Simulation summary

Compound & Symmetry & Case & Functional & Remark & RPBE activation energy for N$_{2}$* dissociation [eV] & N$_{2}$ dissociation TS energy (RPBE) [eV] & RPBE dissociative adsorption energy of N$_{2}$ (adjacent fragments) [eV] \\
\hline
CaMnC & P42/nnm & (100) surface & RPBE & on the second side of (100), next to Ca and Mn & 1.35 & -0.403 & -3.73 \\